First-principles data

Within r2SCAN, tetragonal RhOsEuSi2 in I-4m2, No. 119 is found to have an electronic density of states at the Fermi level N(EF) of 0.62 per eV per atom.
orthorhombic Sn2Ba3Ge2 in Immm, No. 71 was studied in r2SCAN, where its electronic density of states at the Fermi level N(EF) equals 0.58 per eV per atom.
Within r2SCAN, CoNiSi4 in P4/mmm is found to have an electronic density of states at the Fermi level N(EF) of 0.17 per eV per atom.
Within r2SCAN, monoclinic Pt4Fe3Ta2 in C2/m, No. 12 is found to have an electronic density of states at the Fermi level N(EF) of 0.52 per eV per atom.
Within r2SCAN, tetragonal In3AgPt12 in P4/mmm, No. 123 is found to have an electronic density of states at the Fermi level N(EF) of 0.94 per eV per atom.
Within r2SCAN, Ca8Pt2Sn in C2/m is found to have an electronic density of states at the Fermi level N(EF) of 0.47 per eV per atom.
hexagonal Cr3Hf2Si in P63/mmc, No. 194 was studied in r2SCAN, where its electronic density of states at the Fermi level N(EF) equals 0.81 per eV per atom.
Within r2SCAN, rhombohedral Ga2CuCa in R-3m, No. 166 is found to have an electronic density of states at the Fermi level N(EF) of 0.36 per eV per atom.
Within r2SCAN, tetragonal Co4Fe3Mn in P4/mmm, No. 123 is found to have an electronic density of states at the Fermi level N(EF) of 0.17 per eV per atom.
orthorhombic AlMg4Sr in Pmma, No. 51 was studied in r2SCAN, where its electronic density of states at the Fermi level N(EF) equals 0.34 per eV per atom.
tetragonal Ir2LaAs2 in P4/nmm, No. 129 was studied in r2SCAN, where its electronic density of states at the Fermi level N(EF) equals 0.46 per eV per atom.
Within r2SCAN, tetragonal TiZrSc2O in P4/mmm, No. 123 is found to have an electronic density of states at the Fermi level N(EF) of 0.78 per eV per atom.
Within r2SCAN, tetragonal PtIr9V2 in P4/mmm, No. 123 is found to have an electronic density of states at the Fermi level N(EF) of 0.76 per eV per atom.
Within r2SCAN, orthorhombic CuLaP2 in Fmm2, No. 42 is found to have an electronic density of states at the Fermi level N(EF) of 0.20 per eV per atom.
Within r2SCAN, hexagonal Zn4HfSr in P6/mmm, No. 191 is found to have an electronic density of states at the Fermi level N(EF) of 0.37 per eV per atom.
Within r2SCAN, tetragonal Rh2NbZr3 in P4/mmm, No. 123 is found to have an electronic density of states at the Fermi level N(EF) of 0.68 per eV per atom.
Within r2SCAN+rVV10, CuTeSe3 in P-1 is found to have an electronic density of states at the Fermi level N(EF) of 0.36 per eV per atom.
Within r2SCAN, tetragonal AlCuZr6 in I4/mmm, No. 139 is found to have an electronic density of states at the Fermi level N(EF) of 0.99 per eV per atom.
W2MoAl4Ge2 in C2 was studied in r2SCAN, where its electronic density of states at the Fermi level N(EF) equals 0.29 per eV per atom.
Within r2SCAN, HfTi6Sn in Amm2 is found to have an electronic density of states at the Fermi level N(EF) of 0.75 per eV per atom.
Within r2SCAN, tetragonal ScPrSi in I4/mmm, No. 139 is found to have an electronic density of states at the Fermi level N(EF) of 0.51 per eV per atom.
monoclinic Pd8SbAs2 in C2/m, No. 12 was studied in r2SCAN, where its electronic density of states at the Fermi level N(EF) equals 0.33 per eV per atom.
La3IrS2 in I4/mmm was studied in r2SCAN+rVV10, where its electronic density of states at the Fermi level N(EF) equals 0.60 per eV per atom.
Within r2SCAN, tetragonal V5B2As in I4/mcm, No. 140 is found to have an electronic density of states at the Fermi level N(EF) of 0.33 per eV per atom.
Within r2SCAN, orthorhombic GaCr5V6 in Immm, No. 71 is found to have an electronic density of states at the Fermi level N(EF) of 0.89 per eV per atom.
Sr2Pd4Bi3Sb in P-4m2 was studied in r2SCAN+rVV10, where its electronic density of states at the Fermi level N(EF) equals 0.43 per eV per atom.
monoclinic CuY4PSe2 in P2/m, No. 10 was studied in r2SCAN, where its electronic density of states at the Fermi level N(EF) equals 0.54 per eV per atom.
cubic HgAu2Th in Fm-3m, No. 225 was studied in r2SCAN, where its electronic density of states at the Fermi level N(EF) equals 0.51 per eV per atom.
tetragonal Ni4CoSc5 in P4/mmm, No. 123 was studied in r2SCAN, where its electronic density of states at the Fermi level N(EF) equals 0.62 per eV per atom.
BaAg2As2 in I4/mmm was studied in r2SCAN, where its electronic density of states at the Fermi level N(EF) equals 0.31 per eV per atom.
Within r2SCAN, cubic Pt2B in Fm-3m, No. 225 is found to have an electronic density of states at the Fermi level N(EF) of 0.24 per eV per atom.
Within r2SCAN, Zr3Mn2Pt in P4/mmm is found to have an electronic density of states at the Fermi level N(EF) of 1.00 per eV per atom.